Calculated properties

* cubic diamond (carbon), beryllium-germanium pair (Be_C–Ge_C): HSE06 association energy (EF at the VBM, isolated defects minus complex) 3.22 eV, association energy (EF at midgap, isolated defects minus complex) 1.31 eV, association energy (EF at the CBM, isolated defects minus complex) -1.30 eV, association energy (neutral pair from neutral constituents, isolated defects minus complex) 3.31 eV
* wurtzite ZnO (P63mc), Cl on O's site next to Li on Zn's site: r2SCAN (remark: Li_Zn probably holds its hole too weakly here) association energy ((Cl_O-Li_Zn)^0 from Cl_O^+ + Li_Zn^-, isolated defects minus complex) 0.85 eV
* zinc-blende SiGe (F-43m), oxygen-oxygen pair (O_i–O_i), ordered arrangement of the alloy atoms: HSE06 association energy ((O_i-O_i)^0 from O_i^0 + O_i^0, isolated defects minus complex) 0.58 eV
* indium gallium zinc oxide (InGaZnO4) (P2/m), nitrogen-nitrogen pair (N_O–N_O), ordered arrangement of the alloy atoms: HSE06 (remark: N_O–N_O(+4) can rearrange into a lower defect; N_O–N_O(+4) may not be converged; N_O(+4) may not be converged) association energy ((N_O-N_O)^4+ from N_O^0 + N_O^4+, isolated defects minus complex) 3.24 eV
* α-beryllium monoxide, boron-boron pair (B_Be–B_Be): HSE06 association energy ((B_Be-B_Be)^2+ from B_Be^+ + B_Be^+, isolated defects minus complex) -0.80 eV, association energy ((B_Be-B_Be)^0 from B_Be^- + B_Be^+, isolated defects minus complex) 1.90 eV, association energy ((B_Be-B_Be)^- from B_Be^- + B_Be^0, isolated defects minus complex) 2.50 eV, association energy ((B_Be-B_Be)^2- from B_Be^- + B_Be^-, isolated defects minus complex) 1.45 eV
* gallium mononitride (GaN), manganese-lithium pair (Mn_Ga–Li_i): HSE06 association energy ((Mn_Ga-Li_i)^2+ from Mn_Ga^+ + Li_i^+, isolated defects minus complex) -0.26 eV, association energy ((Mn_Ga-Li_i)^+ from Mn_Ga^0 + Li_i^+, isolated defects minus complex) 0.14 eV, association energy ((Mn_Ga-Li_i)^0 from Mn_Ga^- + Li_i^+, isolated defects minus complex) 0.64 eV
* zinc-blende boron nitride, magnesium-vacancy pair (Mg_B–V_B): HSE06 (remark: Mg_B–v_B(-4) may not be converged; Mg_B–v_B can rearrange into a lower defect; v_B(-3) may not be converged) association energy ((Mg_B-V_B)^4- from Mg_B^- + V_B^3-, isolated defects minus complex) -1.77 eV
* elemental silicon (Si), boron-indium pair (B_Si–In_Si): r2SCAN association energy ((B_Si-In_Si)^2- from B_Si^- + In_Si^-, isolated defects minus complex) -0.20 eV
* hafnium(IV) silicate (HfSiO4) (I4_1/amd), nitrogen-phosphorus pair (N_O–P_Si): HSE06 (remark: N_O–P_Si(-4) has rearranged away from the named sites; some electrons of N_O–P_Si(-4) may be the host's own; some electrons of P_Si(-5) may be the host's own; P_Si(-5) may not be converged) association energy (EF at the CBM, isolated defects minus complex) -1.27 eV
* monoclinic HfO2 (P21/c), Ti on Hf's site next to interstitial N: PBE0 (remark: Ti_Hf–N_i(-3) can rearrange into a lower defect; Ti_Hf–N_i can rearrange into a lower defect; N_i(-3) can rearrange into a lower defect; the host may rearrange around N_i(-3); N_i can rearrange into a lower defect) association energy ((Ti_Hf-N_i)^3- from Ti_Hf^0 + N_i^3-, isolated defects minus complex) 0.72 eV
* magnesium monoxide (MgO), gallium-lithium pair (Ga_Mg–Li_Mg): PBE0 association energy ((Ga_Mg-Li_Mg)^+ from Ga_Mg^+ + Li_Mg^0, isolated defects minus complex) 0.13 eV, association energy ((Ga_Mg-Li_Mg)^0 from Ga_Mg^+ + Li_Mg^-, isolated defects minus complex) 0.47 eV, association energy ((Ga_Mg-Li_Mg)^2- from Ga_Mg^- + Li_Mg^-, isolated defects minus complex) -0.37 eV
* β-gallium sesquioxide, carbon-iron pair (C_O–Fe_Ga): PBE0 (remark: the host may rearrange around C_O–Fe_Ga(+5); C_O–Fe_Ga(+5) may not be converged) association energy ((C_O-Fe_Ga)^5+ from C_O^4+ + Fe_Ga^+, isolated defects minus complex) 1.28 eV
* aluminium nitride (AlN), magnesium-vacancy pair (Mg_Al–V_Al): HSE06 (remark: Mg_Al–v_Al(+2) can rearrange into a lower defect; the host may rearrange around Mg_Al–v_Al(+2); Mg_Al–v_Al can rearrange into a lower defect; v_Al can rearrange into a lower defect) association energy ((Mg_Al-V_Al)^2+ from Mg_Al^0 + V_Al^+ + h⁺, isolated defects minus complex) 0.53 eV
* indium monophosphide (InP), sulfur-vacancy pair (S_P–V_In): r2SCAN (remark: S_P–v_In(+1) can rearrange into a lower defect; S_P–v_In can rearrange into a lower defect; v_In(0) can rearrange into a lower defect; the host may rearrange around v_In(0); v_In can rearrange into a lower defect) association energy ((S_P-V_In)^+ from S_P^+ + V_In^0, isolated defects minus complex) 0.47 eV
* cubic scandium sesquioxide, fluorine-magnesium pair (F_O–Mg_Sc): HSE06 (remark: a level of F_O–Mg_Sc(-2) may be missing) association energy (EF at the CBM, isolated defects minus complex) -0.04 eV
* α-quartz silicon(IV) oxide (P3_221), sulfur-oxygen pair (S_O–O_i): r2SCAN association energy ((S_O-O_i)^+ from S_O^+ + O_i^0, isolated defects minus complex) 3.48 eV, association energy ((S_O-O_i)^0 from S_O^0 + O_i^0, isolated defects minus complex) 2.71 eV, association energy ((S_O-O_i)^2- from S_O^0 + O_i^2-, isolated defects minus complex) 1.00 eV